Calculated properties

PBEsol gives Ag2NiSi (I-4m2) a conventional cell volume (8 atoms) of 112.6 Å³. r²SCAN gives Ti3Sc3C4 (P-3m1) a cell volume of 553.6 Å³ and a number of atoms in the cell of 40. r²SCAN predicts that Cd2Pb2SSe3 (Pm) has a unit-cell volume of 203.2 Å³ and a number of formula units Z of 1. r²SCAN+SOC gives CaHfSb (P4/nmm) a unit-cell volume of 156.8 Å³ and a number of atoms in the cell of 6. PBEsol predicts that BaN4 (I4/mmm) has a conventional cell volume of 175.7 Å³ and a number of formula units Z of 2. r²SCAN gives M'-type TaLuO4 a volume of the conventional unit cell (Z = 2) of 143.3 Å³ and a volume per atom of 11.94 Å³. PET-OMat-S+D3(BJ) (machine-learned potential) gives Mg7SeTe6 (R-3m) a volume of the conventional unit cell (hexagonal axes) of 1032 Å³ and a number of atoms in the cell of 42. PBE gives Zn5Ca (F-43m) a cell volume of 429.2 Å³, a number of atoms in the cell of 24 and a volume per atom of 17.88 Å³. r²SCAN+D4 gives Ge3Sb2Se6 (C2/m) a unit cell volume (Z = 4) of 1149 Å³ and a volume per atom of 26.11 Å³. PET-OMAD-S+D3(BJ) (machine-learned potential) predicts that CuPt-ordered GaInSb2 has a volume of the conventional unit cell (hexagonal axes, 12 atoms) of 364.7 Å³. PBEsol gives RuV2MnO6 (R3) a unit cell volume (hexagonal axes, Z = 3) of 295.4 Å³. r²SCAN gives Ta2Nb2CN3 (Cm) a cell volume V of 174.4 Å³ and a number of formula units Z of 2. LDA gives Sn5S4Se (Immm) a volume of the unit cell of 471.7 Å³ and a number of formula units Z of 2. r²SCAN predicts that cuprite-type Ag2O has a unit cell volume (6 atoms) of 107.4 Å³. r²SCAN predicts that CSi3 (Cmcm) has a conventional cell volume (16 atoms) of 237.8 Å³. PET-OMat-S (machine-learned potential) predicts that VCo (P4/mmm) has a volume of the conventional unit cell of 23.36 Å³ and a number of atoms in the cell of 2. r²SCAN gives LaKCs2Cl6 (Fm-3m) a cell volume of 1513 Å³ and a number of formula units Z of 4. MACE-MPA-0 (machine-learned potential) predicts that Au2AgSn3 (P-6m2) has a unit-cell volume of 287.4 Å³ and a number of formula units Z of 2. PBEsol predicts that fergusonite NbLaO4 (C2/c) has a unit cell volume (Z = 4) of 326.3 Å³. r²SCAN+U predicts that CoK2O3 (C2/m) has a conventional cell volume of 408.7 Å³, a number of formula units Z of 4 and a volume per atom of 17.03 Å³. HSE06 predicts that InPt2Zn (Pmm2) has a unit cell volume of 64.37 Å³ and a number of atoms in the cell of 4. HSEsol predicts that MgLiBN2 (I-4m2) has a volume of the conventional unit cell (Z = 2) of 124.1 Å³. r²SCAN predicts that SnPt2BaSb (P21/m) has a unit-cell volume of 241.7 Å³ and a number of atoms in the cell of 10. AM05 predicts that VHfTa2Ti4Si8 (Cmmm) has a cell volume V of 467.4 Å³ and a number of atoms in the cell of 32.